Computed values

G0W0 from PBEsol run on Fe2 Rh1 in No. 139 finished: excited-electron lifetime at 2 eV from one-shot GW on top of PBEsol = 2.6 fs, electron IMFP at 2 eV from PBEsol-based G0W0 = 1.2 nm, electron IMFP at 5 eV from PBEsol-based G0W0 = 1.3 nm, G0W0/PBEsol hot-hole lifetime at 2 eV = 4.3 fs, hole λ_inel (2 eV, G₀W₀ on PBEsol) = 0.9 nm, PBEsol-based G₀W₀ electron inelastic mean free path ratio (majority over minority spin) at 2 eV = 27.4